{"compound": "tetragonal WZn2CaAs4", "space_group": "I-42m", "method": "rev-vdW-DF2", "cell volume [Å³]": 416.3, "number of atoms in the cell": 16}
{"compound": "tetragonal Os3GdNaSi3", "space_group": "P4/nmm", "method": "BEEF-vdW", "cell volume (Z = 2) [Å³]": 288.5}
{"compound": "alumotantite (TaAlO4)", "method": "r2SCAN+rVV10", "cell volume [Å³]": 238.8, "number of atoms in the cell": 24}
{"compound": "monoclinic Ga2Te2Se", "space_group": "Cc", "method": "r2SCAN+rVV10", "cell volume [Å³]": 587.0, "number of formula units Z": 4, "volume per atom [Å³]": 29.35}
{"compound": "rhombohedral BiAg3Se3", "space_group": "R3c", "method": "DFT-PBE", "cell volume (hexagonal axes, 42 atoms) [Å³]": 1078}
{"compound": "tetragonal Ag2Co2Ba4CN", "space_group": "I4/mmm", "method": "DFT-HSE06", "cell volume [Å³]": 484.7, "number of atoms in the cell": 20, "volume per atom [Å³]": 24.24}
{"compound": "cubic Bi", "space_group": "Im-3m", "method": "PET-OMat-S (machine-learned potential)", "cell volume (2 atoms) [Å³]": 65.09}
{"compound": "orthorhombic AlIn3P3Sb", "space_group": "Pmm2", "method": "DFT-PBEsol", "cell volume [Å³]": 209.1, "number of formula units Z": 1}
{"compound": "hexagonal Al2Pt3La", "space_group": "P6/mmm", "method": "PET-OMat-S (machine-learned potential)", "cell volume (Z = 1) [Å³]": 110.8}
{"compound": "C6Br6", "space_group": "P21/c", "method": "r2SCAN+D3(BJ)", "cell volume [Å³]": 504.1, "number of formula units Z": 2}
{"compound": "orthorhombic Ti3GeO8", "space_group": "C222", "method": "r2SCAN+U", "cell volume (Z = 2) [Å³]": 269.5}
{"compound": "BaMgGa4", "space_group": "P6/mmm", "method": "SOGGA11", "cell volume (6 atoms) [Å³]": 148.5, "volume per atom [Å³]": 24.76}
{"compound": "orthorhombic Zn5Ru", "space_group": "Immm", "method": "DFT-r2SCAN", "cell volume [Å³]": 162.8, "number of formula units Z": 2, "volume per atom [Å³]": 13.57}
{"compound": "orthorhombic FeLuO3", "method": "DFT-HSE06", "cell volume (Z = 4) [Å³]": 220.7, "volume per atom [Å³]": 11.04}
{"compound": "LiCdAlTe3", "space_group": "Cm", "method": "DFT-PBEsol", "cell volume (Z = 2) [Å³]": 370.0}
{"compound": "ilmenite-type TiMgO3", "method": "PET-OMat-S+D3(BJ) (machine-learned potential)", "cell volume (hexagonal axes) [Å³]": 308.8, "number of formula units Z": 6}
{"compound": "orthorhombic MgFe2O9P2", "space_group": "Pnma", "method": "r2SCAN+U", "cell volume [Å³]": 636.7, "number of formula units Z": 4, "volume per atom [Å³]": 11.37}
{"compound": "tetragonal IrVGe", "space_group": "P-42m", "method": "PET-OMat-S (machine-learned potential)", "cell volume (12 atoms) [Å³]": 202.1}
{"compound": "double perovskite TaGaCa2O6", "method": "DFT-r2SCAN", "cell volume [Å³]": 229.2, "number of atoms in the cell": 20}
{"compound": "tetragonal ZnInCdPt", "space_group": "P4mm", "method": "PET-MAD-S 1.6 (machine-learned potential)", "cell volume [Å³]": 71.64, "number of formula units Z": 1}
{"compound": "MgSn2ZnO4", "space_group": "P4mm", "method": "r2SCAN+D3(BJ)", "cell volume [Å³]": 114.6, "number of formula units Z": 1}
{"compound": "hexagonal TaLiN2", "space_group": "P6_3/mmc", "method": "r2SCAN+rVV10", "cell volume [Å³]": 84.24, "number of atoms in the cell": 8, "volume per atom [Å³]": 10.53}
{"compound": "trigonal ZnBe2BaB2O6F2", "space_group": "P-3", "method": "DFT-HSE06", "cell volume (14 atoms) [Å³]": 142.5}
{"compound": "tetragonal CuPt4", "space_group": "I4/m", "method": "DFT-PBEsol", "cell volume [Å³]": 143.8, "number of atoms in the cell": 10}
{"compound": "ZrFeCo4", "space_group": "F-43m", "method": "DFT-r2SCAN", "cell volume [Å³]": 305.0, "number of formula units Z": 4}
{"compound": "tetragonal Bi2MgSr", "space_group": "P4/nmm", "method": "r2SCAN+rVV10", "cell volume (Z = 2) [Å³]": 252.7}
{"compound": "monoclinic As4Se4IBr3", "space_group": "Cm", "method": "MACE-MPA-0+D3(BJ) (machine-learned potential)", "cell volume [Å³]": 673.1, "number of formula units Z": 2, "volume per atom [Å³]": 28.05}
{"compound": "Ta4C3Si", "space_group": "P63/mmc", "method": "PET-MAD-S 1.6 (machine-learned potential)", "cell volume [Å³]": 197.0, "number of formula units Z": 2}
{"compound": "hexagonal TiHfAs2", "space_group": "P6_3mc", "method": "DFT-r2SCAN", "cell volume (8 atoms) [Å³]": 148.4, "volume per atom [Å³]": 18.55}
{"compound": "gray selenium (Se)", "method": "PBE+D3(BJ)", "cell volume (3 atoms) [Å³]": 72.59, "volume per atom [Å³]": 24.20}
{"compound": "monoclinic Fe3Zn2Li4S7", "space_group": "C2", "method": "DFT-r2SCAN", "cell volume [Å³]": 579.8, "number of formula units Z": 2, "volume per atom [Å³]": 18.12}
{"compound": "AgZn2GaO4", "space_group": "I-42m", "method": "DFT-r2SCAN", "cell volume (Z = 2) [Å³]": 202.5}